Crystal & Space group & Theory & Result \\
\hline
SrInFeF6 & P3m1 & r2SCAN & volume of the unit cell (9 atoms) 124.3 Å³ \\
Rb2CuBr7 & No. 139 & PBEsol & volume of the unit cell (20 atoms) 647.3 Å³ \\
CuGaAl4Se8 & No. 111 & r2SCAN & volume of the unit cell (Z = 1) 333.1 Å³; volume per atom 23.79 Å³ \\
NaBa4B3N6 & No. 229 & PBEsol & volume of the unit cell 481.6 Å³; number of atoms in the cell 28 \\
Cu5FBr4 & I4/mmm & GFN1-xTB (tight binding) & volume of the unit cell (Z = 2) 391.7 Å³ \\
Li2CuCr2O8 & No. 2 & r2SCAN & volume of the unit cell (13 atoms) 152.8 Å³; volume per atom 11.75 Å³ \\
CaIn2ZrO6 & R32 & MACE-MPA-0 (machine-learned potential) & volume of the unit cell (hexagonal axes, Z = 3) 405.0 Å³ \\
Fe5Ni3 & Cmmm & r2SCAN & volume of the unit cell 183.0 Å³; number of atoms in the cell 16 \\
Sc4PAs3 & No. 65 & PBEsol & volume of the unit cell 309.6 Å³; number of formula units Z 2 \\
TaZrC2 & P-6m2 & SevenNet-l3i5 (machine-learned potential) & volume of the unit cell 50.85 Å³; number of atoms in the cell 4 \\
Pd5S & No. 12 & r2SCAN & volume of the unit cell 178.6 Å³; number of formula units Z 2 \\
BaZnO & No. 139 & r2SCAN & volume of the unit cell (Z = 52) 2986 Å³ \\
Sc2Rh5BeB2 & No. 127 & PBE & volume of the unit cell 254.0 Å³; number of formula units Z 2; volume per atom 12.70 Å³ \\
Ag3AsS4 & No. 121 & r2SCAN & volume of the unit cell (Z = 2) 363.9 Å³ \\
Mg2GeSe4 & No. 121 & HSE06 & volume of the unit cell (14 atoms) 390.0 Å³; volume per atom 27.86 Å³ \\
H4GeNCl3 & R3 & r2SCAN+D3(BJ) & volume of the unit cell (hexagonal axes, 27 atoms) 480.4 Å³ \\
ordered Ta0.5Nb0.5C & No. 227 & r2SCAN & volume of the unit cell (64 atoms) 715.5 Å³; volume per atom 11.18 Å³ \\
KPbF2Br & No. 63 & HSE06 & volume of the unit cell (Z = 4) 467.8 Å³; volume per atom 23.39 Å³ \\
marcasite-type MnSb2 & No. 58 & r2SCAN & volume of the unit cell 145.9 Å³; number of formula units Z 2; volume per atom 24.31 Å³ \\
PdAu & No. 166 & PET-MAD-S 1.6 (machine-learned potential) & volume of the unit cell (hexagonal axes) 97.80 Å³; number of formula units Z 3; volume per atom 16.30 Å³ \\
ZnO & No. 216 & r2SCAN & volume of the unit cell 94.72 Å³; number of formula units Z 4 \\
HfSiS4 & No. 141 & PBEsol & volume of the unit cell (Z = 4) 490.9 Å³; volume per atom 20.45 Å³ \\
IrAg2CuAl4 & P3m1 & PBEsol & volume of the unit cell 124.6 Å³; number of atoms in the cell 8 \\
Li2CaCeBr8 & No. 2 & r2SCAN+rVV10 & volume of the unit cell (Z = 1) 369.2 Å³ \\
KTiSe2 & No. 160 & PBE & volume of the unit cell (hexagonal axes) 298.4 Å³; number of formula units Z 3; volume per atom 24.87 Å³ \\
Zr2PtCu & No. 123 & PBE & volume of the unit cell (4 atoms) 72.76 Å³; volume per atom 18.19 Å³ \\
ZrCl & P-43m & r2SCAN+rVV10 & volume of the unit cell 150.6 Å³; number of formula units Z 4 \\
SnS & No. 62 & PET-MAD-S 1.6 (machine-learned potential) & volume of the unit cell 202.5 Å³; number of formula units Z 4; volume per atom 25.32 Å³ \\
Ta2NiPdAl2 & No. 12 & PBEsol & volume of the unit cell 173.6 Å³; number of atoms in the cell 12 \\
Y4SeSTe4 & Imm2 & LDA & volume of the unit cell 655.6 Å³; number of formula units Z 2 \\
GeO2 & No. 20 & PBE & volume of the unit cell 407.5 Å³; number of atoms in the cell 24 \\
V4InSiC2 & No. 187 & r2SCAN+D3(BJ)-ATM & volume of the unit cell (8 atoms) 96.79 Å³ \\